## La4GeP2S (space group #10)
r2SCAN+rVV10 results
dip position in the reflection spectrum: 530 nm
reflectance at the local minimum of the reflection spectrum: 29 %

## LaMgCd2 (space group #225)
r2SCAN results
dip position in the reflection spectrum: 540 nm
reflectance at the local minimum of the reflection spectrum: 57 %